compound & symmetry & case & functional & result \\
\hline
Ni0.25Fe0.75CO3 & R-3c & random alloy & r2SCAN+U & average magnitude of the local Fe spin moment (atomic spheres) 3.49 μ_B; average magnitude of the local Ni spin moment (atomic spheres) 1.73 μ_B \\
SixCr1−xSe2 (x = 0.938) & No. 14 & randomly mixed alloy & r2SCAN+rVV10 & average magnitude of the local Cr spin moment (atomic spheres) 2.12 μ_B \\
Cu2Cd0.5Mn0.5GeS4 & No. 31 & randomly mixed alloy & DFT (r2SCAN) & average magnitude of the local Mn spin moment (atomic spheres) 4.17 μ_B \\
Mn0.75Co0.25Sn2 & I4/mcm & random alloy & DFT (r2SCAN) & average magnitude of the local Mn spin moment (atomic spheres) 3.52 μ_B; average magnitude of the local Co spin moment (atomic spheres) 1.44 μ_B \\
W1−xFex (x = 0.75) & No. 229 & randomly mixed alloy & DFT (r2SCAN) & average magnitude of the local Fe spin moment (atomic spheres) 2.56 μ_B; average magnitude of the local W spin moment (atomic spheres) 0.31 μ_B \\